With HSE06+D3(BJ), we obtain for I₂OS in P2₁/m (with the lattice vectors of SOBr₂) a computed band gap of 1.65 eV. With DD-r²SCANH with spin-orbit coupling, we obtain for Mg₃O₄Zn in I4/mmm a computed band gap of 6.14 eV. With r²SCAN+rVV10, we obtain for O₅Pt₂Se in P2₁/m a computed band gap of 0.44 eV. With HSE06, we obtain for Dion–Jacobson layered perovskite Ca₂NaNb₄O₁₃Rb a computed band gap of 3.01 eV. Calculations on As₄CdIn₄Se in R3m with HSE06 yield a computed band gap of 0.37 eV. Calculations on CaMgSe₂ in Cmcm with HSE06 yield a computed band gap of 3.19 eV. Calculations on GeRhTa in Pnma with HSE06 yield a computed band gap of 0.00 eV. With HSE06, we obtain for AgCsS₃Te in P2₁/c a computed band gap of 2.79 eV. When AgCsS3Te (β-KAgTeS3 type) is measured, the band gap is 2.4 eV. Calculations on Hf₂Se₃Te₃Zr in P31m with r²SCAN yield a computed band gap of 0.00 eV. With GGA-PBEsol, we obtain for Ga₂GeTe in I-42d a computed band gap of 0.24 eV. Calculations on CoRh₂Se₂ in Ibam with r²SCAN yield a computed band gap of 0.00 eV. Calculations on AsCu₂La₂O₂Te in P4mm with r²SCAN yield a computed band gap of 0.00 eV. Calculations on AgInTe₂ in Pca2₁ with evGW0@r²SCAN yield a computed band gap of 0.22 eV. Experiment gives AgInTe2 (I-42d) a band gap of 1.0 eV (approximate). With HSE06, we obtain for As₇B₃Ga₄ in R3m a computed band gap of 0.91 eV. With r²SCAN, we obtain for CaPZn in C2/m a computed band gap of 0.96 eV. With HSE06, we obtain for CrF₈Li₂Tl in Cmmm a computed band gap of 3.45 eV. Calculations on RbZn2InCl6 in C2/c with r²SCAN+rVV10 yield a computed band gap of 4.02 eV. With HSE06, we obtain for PaTiO4Cl in C2/m a computed band gap of 4.01 eV. With r²SCAN, we obtain for Co₃MoNi₃Ta in Amm2 a computed band gap of 0.00 eV. With r²SCAN+rVV10, we obtain for As₂K₄PdPt in C2/m a computed band gap of 0.00 eV. With r²SCAN+rVV10, we obtain for HIK₂S in P2₁/m a computed band gap of 4.11 eV. With DD-r²SCANH with spin-orbit coupling, we obtain for HfLaO₆Sb in P312 a computed band gap of 6.44 eV. Calculations on ZnGaPS in R3m with TASK yield a computed band gap of 2.86 eV. With HSE06, we obtain for Ba₂NpS₆Sb in P4/mmm a computed band gap of 0.00 eV. With GGA-PBEsol, we obtain for Cd₄HgS₄Te(100) in Imm2 (slab thickness = 4.2 Å) a computed band gap of 1.28 eV. With HSE06, we obtain for CaCuScTe₃ in Pnma a computed band gap of 0.99 eV. Calculations on In₂N₂Sr in P6₃/mmc with HSE06 yield a computed band gap of 1.11 eV. With G₀W₀@PBE, we obtain for BaS₂Sn in P2₁/c (geometry optimized at the r²SCAN+rVV10 level) a computed band gap of 2.62 eV. Experiment gives BaS2Sn (P21/c) a band gap of 2.4 eV (monoclinic). Calculations on Co₂IrRhSi₂Ti₂ in P-4m2 with r²SCAN yield a computed band gap of 0.00 eV. Calculations on AgBiF₅ in C2/c with HSE06 yield a computed band gap of 2.17 eV. With r²SCAN, we obtain for InLa₄Mg₃ in R-3m a computed band gap of 0.00 eV. Calculations on O₅PbSiZr in C2/c with r²SCAN yield a computed band gap of 3.91 eV.